Calculated properties

ThAl2 (P6/mmm, No. 191)
functional: DFT-r2SCAN
hyperbolic bandwidth: 0.00 eV
chroma C*: 4
L*: 80
color coordinate a*: 3
b*: -3
lowest principal plasma energy: 2.03 eV

L12 ZrAl3 (Pm-3m)
functional: DFT-r2SCAN
hyperbolic bandwidth: 0.00 eV
chroma C*: 3
L*: 73
color coordinate a*: 1
b*: -3
lowest principal plasma energy: 6.80 eV

BaNi2S2 (I4/mmm)
functional: DFT-r2SCAN
hyperbolic bandwidth: 0.00 eV
chroma C*: 7
L*: 62
color coordinate a*: -1
b*: 7
lowest principal plasma energy: 0.73 eV

B2 lead monotelluride
functional: r²SCAN+rVV10
hyperbolic bandwidth: 0.00 eV
chroma C*: 2
L*: 83
color coordinate a*: -2
b*: 1
lowest principal plasma energy: 4.39 eV

Mg2PtSi (P63/mmc)
functional: DFT-r2SCAN
hyperbolic bandwidth: 0.36 eV
chroma C*: 3
L*: 75
color coordinate a*: -2
b*: 3
lowest principal plasma energy: 2.37 eV

LiMg2In3 (Pmma, No. 51)
functional: DFT-r2SCAN
hyperbolic bandwidth: 0.00 eV
chroma C*: 1
L*: 92
color coordinate a*: 1
b*: 1
lowest principal plasma energy: 6.35 eV

LiMg2In2 (Immm, No. 71)
functional: DFT-r2SCAN
hyperbolic bandwidth: 0.00 eV
chroma C*: 2
L*: 90
color coordinate a*: -2
b*: -2
lowest principal plasma energy: 6.80 eV

ScPtZn (Pnma, No. 62)
functional: r²SCAN+rVV10
hyperbolic bandwidth: 0.00 eV
chroma C*: 4
L*: 79
color coordinate a*: -1
b*: 4
lowest principal plasma energy: 2.70 eV